| compound | space group | method | remark | result |
|---|---|---|---|---|
| monoclinic SrGa2GeN4 | P2_1 | r²SCAN | - | cell volume V 212.3 Å³; number of atoms in the cell 16; volume per atom 13.27 Å³ |
| hexagonal KCdCO3F | P-6m2 | SevenNet-l3i5+D3(BJ) (machine-learned potential) | - | cell volume (7 atoms) 100.2 Å³ |
| AgCu5Al2 | R-3m | GGA-PBE | - | unit cell volume (hexagonal axes, Z = 3) 322.6 Å³; volume per atom 13.44 Å³ |
| cubic SrCd3O4 | Pm-3m | GGA-PBEsol | - | volume of the unit cell (Z = 1) 110.6 Å³ |
| MoSn3S8 | R-3m | GGA-PBE | not the ground state | volume of the unit cell (hexagonal axes) 870.9 Å³; number of atoms in the cell 36; volume per atom 24.19 Å³ |
| rhombohedral KNa2Au3P2 | R-3m | GGA-PBEsol | - | unit-cell volume (hexagonal axes) 545.5 Å³; number of atoms in the cell 24; volume per atom 22.73 Å³ |
| rhombohedral VTaSi2 | R-3m | MACE-MPA-0 (machine-learned potential) | - | conventional cell volume (hexagonal axes) 180.9 Å³; number of formula units Z 3; volume per atom 15.08 Å³ |
| trigonal BaV4Sb2O16 | P-3 | r2SCAN+rVV10 | - | unit cell volume (Z = 1) 334.9 Å³ |
| orthorhombic BaAu2SiSe4 | C222_1 | r2SCANh | - | cell volume V 881.0 Å³; number of formula units Z 4; volume per atom 27.53 Å³ |
| tetragonal Ni2AuSn | P4_2/mmc | MACE-MPA-0 (machine-learned potential) | - | unit-cell volume 237.7 Å³; number of formula units Z 4 |
| trigonal Cd4HgS5 | P3m1 | Stillinger-Weber (force field) | - | unit-cell volume 497.9 Å³; number of formula units Z 2 |
| orthorhombic Pb2GeSiO8 | Pmmm | PET-OMAD-S (machine-learned potential) | - | cell volume V (12 atoms) 138.8 Å³ |
| trigonal ScYAlN3 | P3m1 | PET-OMAD-S (machine-learned potential) | - | cell volume V 84.70 Å³; number of atoms in the cell 6 |
| rhombohedral Sb2AsSe2 | R-3m | r2SCAN+D4 | - | volume of the conventional unit cell (hexagonal axes) 383.4 Å³; number of formula units Z 3 |
| tetragonal TaNi2 | I4/mmm | EAM (force field) | doubtful: it relaxed to a cell whose proportions differ from the given one's by over 8% | unit cell volume (Z = 2) 76.39 Å³ |
| monoclinic Na3La2HoSe6 | C2/m | r2SCAN+rVV10 | - | cell volume 646.8 Å³; number of formula units Z 2 |